Compound; Symmetry; Theory; Result
RbLuGeSe3; P2_1/m, #11; HSE06 hybrid DFT; "calculated smallest direct band-gap energy Eg,dir 1.61 eV; calculated SOC-corrected band gap 1.52 eV"
Ba2Mg16Ga; R3m, #160; r2SCAN meta-GGA; "Ba 5d contribution to N(EF) in states per eV per Ba atom 1.11; Ga 4s contribution to N(EF) in states per eV per Ga atom 0.036; Ga 4p contribution to N(EF) in states per eV per Ga atom 0.57"